hexagonal WNiP<sub>2</sub> (P6<sub>3</sub>/mmc) by PBEsol+SOC => plasma frequency ω<sub>p</sub> 3.5 eV, r.m.s. band velocity at the Fermi level 0.50 ×10⁶ m/s, density of states at the Fermi level for both spins 0.25 per eV per atom, electron–phonon mass-enhancement parameter λ 0.30, transport electron-phonon coupling constant 0.29, λ<sub>tr</sub>-weighted median phonon energy 14 meV
rhombohedral Pb<sub>4</sub>CdF<sub>10</sub> (R-3m) by HSE06 => calculated band gap E<sub>g</sub> 5.1 eV
(100) tetragonal SrPd<sub>2</sub>GaSn surface (P4/nmm), 4.6 Å slab by LDA => DOS within ~0.2 eV of E<sub>F</sub> 0.478 states/eV per atom
D022 TaGa<sub>3</sub> by r2SCAN => shear modulus G 93.6 GPa, modulus of elasticity 231 GPa, Poisson's ratio ν 0.23, ρ 10.4 g/cm^3, bulk modulus under hydrostatic loading 143 GPa, universal anisotropy factor A<sub>U</sub> 0.19
Zn2TiO4 (Imma), (001) surface, ending in Zn over 2 O and, on the other side, ending in Ti2O4 over Zn by r2SCAN => avg. surface energy γ<sub>s</sub> 1.10 J m⁻², average of the principal surface stresses (mean of both faces, tension positive) 0.6 N/m
rhombohedral ordered Cd<sub>0.8</sub>Hg<sub>0.2</sub>Te (R3m), +1.5% [11-20]/[0001] shear strain by PET-MAD-S 1.6 (machine-learned potential) => lowest zone-center optical phonon frequency (negative if imaginary) 14.92 cm-1
hexagonal DyMgAg (P-62m) by r2SCAN => product of resistivity and electron mean free path along the least favourable axis 25.4 ×10⁻¹⁶ Ω m²
tetragonal Nb<sub>2</sub>Co<sub>2</sub>GaBi (I-42d), for T = 300 K by r2SCAN => median free path ℓ of the phonons that carry heat 62 nm, median speed of heat-carrying phonons 2.7 km/s, median phonon scattering time for heat-carrying modes 22 ps
rhombohedral HgAsP (R3m) by HSE06 => high-frequency dielectric constant 13.4, refractive index n 3.66, linear birefringence 0.633, electronic zero-frequency reflectivity R(0) 0.326, electronic polarizability 14.2 Å³ per formula unit
Sc2AsS (I41/amd) by r2SCAN => ΔH<sub>f</sub> -1.9 eV/atom
YSc4Mg2 (Cmmm) by r2SCAN => imaginary part of the dielectric constant due to interband transitions at 0.5 eV 79, imaginary part of the dielectric constant due to interband transitions at 0.75 eV 59, imaginary part of the dielectric constant due to interband transitions at 1 eV 34, imaginary part of the dielectric constant due to interband transitions at 1.25 eV 25, imaginary part of the dielectric constant due to interband transitions at 1.5 eV 20, imaginary part of the dielectric constant due to interband transitions at 2 eV 13
Fe6MnPdB4 (Amm2) by PBEsol => DOS within ~0.4 eV of E<sub>F</sub> 0.804 states/eV per atom, spin polarisation near the Fermi level -9.78 %, isotropic shear modulus μ (Hill approximation) 133.6 GPa, Hill Young's modulus E<sub>H</sub> 335.6 GPa, highest Gamma-point phonon wavenumber of the calculated cell 577.8 cm-1, maximum site-projected spin moment 2.020 μ_B
Pd2Ga2Al (P-3m1) by PET-OMat-S (machine-learned potential) => lowest zone-center optical phonon frequency (negative if imaginary) 99.71 cm-1
monoclinic NaNi(SO<sub>4</sub>)F (C2/c) by r²SCAN+U (remark: without LO-TO splitting) => highest-frequency Γ mode without LO–TO splitting 1148 cm-1
orthorhombic CoNi<sub>14</sub>Al (Amm2) by r2SCAN => mean Co Bader volume 11.5 Å³, mean Ni Bader volume 11.0 Å³, mean Al Bader volume 4.7 Å³
orthorhombic ordered Cd<sub>0.2</sub>Zn<sub>0.8</sub>Se<sub>0.8</sub>Te<sub>0.2</sub> (Imm2), P = 2 GPa by PBEsol => calculated band gap E<sub>g</sub> 0.7 eV
tetragonal ordered Hf<sub>0.5</sub>Zr<sub>2.5</sub>Ru<sub>2</sub> (P4/mmm) by r2SCAN => R at λ = 450 nm 50 %, R at λ = 550 nm 53 %, R at λ = 633 nm 55 %, R at λ = 650 nm 54 %
CeP7 (P21/c) by r2SCAN => magnetization 0.036 T
Ga4Sn (I4/mmm) by r2SCAN => V<sub>zz</sub>(Sn) -2.08 ×10²¹ V/m², (V<sub>xx</sub> − V<sub>yy</sub>)/V<sub>zz</sub> at the Sn site 0.00
trigonal TlPbYCl<sub>6</sub> (P-31c) by r²SCAN+rVV10 shifted to the HSE06 gap => refractive index in the long-wavelength limit 1.86, high-frequency dielectric constant 3.47, refractive index n (λ = 589 nm) 1.91, static electronic birefringence 0.051, birefringence value (Δn) at λ = 589 nm 0.056, Abbe number 25
TiMnB3 (Cmcm) by r2SCAN => magnetization M 0.0 μB/atom
orthorhombic Cs<sub>2</sub>Sn<sub>2</sub>O<sub>3</sub> (Pnma), for T = 300 K by r²SCAN+rVV10 => 50% thermal conductivity accumulation frequency at 100 nm grain size 31 cm-1, 90% thermal conductivity accumulation frequency at 100 nm grain size 232 cm-1
monoclinic MgBe<sub>4</sub>Se<sub>5</sub> (Cc) by r²SCAN+rVV10 => magnetization M 0.0 μB/atom
monoclinic CF<sub>4</sub> (C2/c) by r²SCAN+D4 => ρ 2.32 g/cm^3, ΔE vs. competing phases -1146 meV/atom
monoclinic Na<sub>2</sub>CaP<sub>2</sub>S<sub>6</sub>·8H<sub>2</sub>O (C2/c) by r²SCAN+rVV10 shifted to the HSE06 gap => index of refraction at 589 nm for light polarized 31° from the c-axis 1.88, refractive index n at 57° from [100] (λ = 589 nm) 1.92, refractive index for 589 nm light polarised parallel to the b-axis 1.92
C14 Laves phase KAg<sub>2</sub> by r2SCAN => unscreened free-carrier plasma energy ħω_p 4.65 eV, lowest bare plasma energy over all polarisations 4.55 eV, −ε<sub>1</sub>/ε<sub>2</sub> at 633 nm 0.32, solar absorptance at zero transmittance 38 %, visible transmittance T<sub>vis</sub> at a film thickness of 10 nm 35 %
orthorhombic Cr<sub>5</sub>MnCo<sub>6</sub> (Cmmm) by r2SCAN => Mn magnetic moment 3.16 μ_B
tetragonal ZnAt<sub>2</sub> (P4<sub>2</sub>/nmc) by rVV10 => lowest zone-center optical phonon frequency (negative if imaginary) 22.95 cm-1
tetragonal Hf<sub>2</sub>In<sub>4</sub>Ga (P4/mbm) by PBEsol => DOS within ~0.4 eV of E<sub>F</sub> 0.472 states/eV per atom
α-BaCu<sub>2</sub>Se<sub>2</sub>(100) with an orthorhombic AlInN<sub>2</sub>(010) [wurtzite (10-10)] overlayer by r²SCAN+rVV10 => ideal work of separation 1.87 J m⁻², shortest distance across the interface 1.85 Å, interface dipole (ID) -0.422 eV
Co<sub>3</sub>(BO<sub>3</sub>)<sub>2</sub> kotoite by HSE06 => calculated band gap E<sub>g</sub> 4.3 eV
trigonal Cd<sub>3</sub>Zn<sub>3</sub>S<sub>2</sub>Te<sub>4</sub> (P3m1) by PET-OMAD-S (machine-learned potential) => isotropic shear modulus μ (Hill approximation) 17.93 GPa, Hill Young's modulus E<sub>H</sub> 47.89 GPa, elastic stiffness coefficient c<sub>11</sub> 69.49 GPa, elastic stiffness coefficient c<sub>12</sub> 37.10 GPa, elastic stiffness coefficient c<sub>13</sub> 33.22 GPa, elastic stiffness coefficient c<sub>33</sub> 92.95 GPa